{"formula": "intermetallic SrAu3Bi3", "sg": "P6_3/m, #176", "xc": "r²SCAN+rVV10", "volume of the conventional unit cell [Å³]": 375.5, "number of atoms in the cell": 14}
{"formula": "BaPbZrHfO6", "sg": "Pmm2, #25", "xc": "GGA-PBEsol", "volume of the conventional unit cell (Z = 1) [Å³]": 143.5, "volume per atom [Å³]": 14.35}
{"formula": "intermetallic Mn5CoNi", "sg": "R3m, #160", "xc": "PET-OMAD-S (machine-learned potential)", "volume of the conventional unit cell (hexagonal axes, 21 atoms) [Å³]": 215.6}
{"formula": "chalcopyrite copper aluminum sulfide", "xc": "GGA-PBE", "volume of the conventional unit cell (16 atoms) [Å³]": 299.7}
{"formula": "B20 nickel monosilicide", "xc": "GGA-PBE", "volume of the conventional unit cell (8 atoms) [Å³]": 92.24}
{"formula": "FeTe2 (iron ditelluride)", "sg": "C2/m, #12", "xc": "r²SCAN", "volume of the conventional unit cell (18 atoms) [Å³]": 456.3, "volume per atom [Å³]": 25.35}
{"formula": "NbSe2 (niobium diselenide)", "sg": "P6_3/mmc, #194", "xc": "PBE+D3(BJ)", "volume of the conventional unit cell (Z = 2) [Å³]": 123.6}
{"formula": "V2WO8 (vanadium tungsten oxide)", "sg": "Cmcm, #63", "xc": "r²SCAN+rVV10", "volume of the conventional unit cell (44 atoms) [Å³]": 557.5}